Q: What does PBEsol give for WTiO4 (I41md)?
A: The cell volume (24 atoms) is 259.6 Å³ and the volume per atom is 10.82 Å³.

Q: What does r2SCAN+U give for Rh3CoO6 (R-3m)?
A: The unit cell volume (hexagonal axes, Z = 12) is 1320 Å³.

Q: What does SevenNet-0 (machine-learned potential) give for HfTiZr4N6 (P3m1)?
A: The unit cell volume (Z = 1) is 140.9 Å³ and the volume per atom is 11.74 Å³.

Task: estimate the r²SCAN result for Be3Co (Fm-3m).
Answer: conventional cell volume 131.2 Å³, number of formula units Z 4 and volume per atom 8.200 Å³

Q: What does r2SCAN+rVV10 give for PS2 (P-3m1)?
A: The unit cell volume is 54.27 Å³, the number of formula units Z is 1 and the volume per atom is 18.09 Å³.

Task: estimate the r²SCAN result for Ti3Y2N6 (C2/m).
Answer: unit cell volume (22 atoms) 267.5 Å³

Task: estimate the GFN1-xTB (tight binding) result for Cu7Ag (Fm-3m).
Answer: cell volume V (32 atoms) 466.4 Å³

Q: What does SCC-DFTB (tight binding) give for 4H-Ag (P63/mmc)?
A: The cell volume V (4 atoms) is 77.11 Å³.